Calculated properties

Ta5Al3 (C2/m) | r2SCAN | colour CIELAB (L*): 78 | colour CIELAB (a*): 1 | colour CIELAB (b*): 0.00 | colour CIELAB (C*): 1
Sr2YbMoO6 (P21/c) | PBEsol+U | static dielectric constant: 27.1
barium gallium tin oxide (Ba3Ga2SnO8) (P-3m1, No. 164) | r2SCAN | bulk over shear modulus: 1.88 | longitudinal sound speed: 5.42 km/s | transverse sound speed: 3.02 km/s | mean sound speed: 3.37 km/s | Debye temperature: 402 K | minimum lattice thermal conductivity: 1.0 W/(m K)
NaCa2SbCl8 (P2/m) | r2SCAN+rVV10 | quadrupole coupling size (Ca): 0.882 MHz | highest NQR line (Ca): 0.187 MHz | field gradient Vzz (Sb): 6.40 ×10²¹ V/m² | field gradient's asymmetry (Sb): 0.05 | quadrupole coupling size (Sb): 84.0 MHz | highest NQR line (Sb): 25.2 MHz
scandium indium yttrium nitride (Sc4InY2N7) (R-3m, No. 166), pressure: 4.5 GPa | r2SCAN | lattice constant a: 3.268 Å | lattice constant c: 55.70 Å | density: 5.518 g/cm³ | mean distance to the nearest neighbour: 2.293 Å | mean distance from the Y site to its 6 nearest neighbours: 2.372 Å
Cu2RhSn (P4/mmm) | r2SCAN | interband ε2 (3 eV): 12 | interband ε2 (5 eV): 8.4
strontium calcium lead sulfide (SrCa2Pb4S7) (I4/mmm, No. 139) | r2SCAN+rVV10 | density: 5.66 g/cm³ | energy above competing phases: 21 meV/atom | cohesive energy: 4.30 eV/atom
ordered In1.5Ga0.5O3 (R3, No. 146), (10-14)-oriented surface | r2SCAN (remark: may be polar) | surface energy: 1.49 J/m²
Sr-Cu-Ga compound Sr2Cu5Ga4 (Fmmm, No. 69) | r2SCAN | permittivity at 633 nm (ε1): -6.3 | permittivity at 633 nm (ε2): 17
Ba6PtRu2O12Cl2 (P-3m1, No. 164) | r2SCAN | hole mass (in the ab plane): 5.6 m_e
RbLi2TeF (P4/mmm, No. 123) | r2SCAN | volume: 23.6 Å³ per atom
barium bismuth platinum oxide (Ba2BiPtO6) (Fm-3m, No. 225) | r2SCAN | mean spins with what they induce (Pt): 0.52 μB
KMnH2BP2O9 (P2_1/c, No. 14) | r2SCAN+U shifted to the HSE06 gap | refractive index at 589 nm (at 34° from c): 1.56 | refractive index at 589 nm (along b): 1.58 | refractive index at 589 nm (at 15° from a): 1.60
Ba2ZnAs2(010) grown on c-BN(110) | r2SCAN+rVV10 | work of separation: 0.507 J/m² | shortest distance across: 3.01 Å | interface dipole: -1.29 eV
Zr-Ta-Ir compound Zr2Ta3Ir (P6_3/mmc, No. 194), (10-10)-oriented surface, film thickness 9.5 Å | HSE06 | calculated band gap: 0.00 eV
amorphous La2Si2O7, Yb on La's site, mean over sites | HSE06 (remark: this method failed its lab check; a learned potential made the glass; the carrier often lies away from the defect) | transition level above valence band (+1/0): 0.80 eV | transition level below conduction band (+1/0): 5.03 eV